Formula & Functional & Shortest distance across [Å] & Interface dipole [eV] \\
\hline
P42/nmc ZrO2(001) on F-43m AlP(100) & r2SCAN+rVV10 & 1.77 & -1.62 \\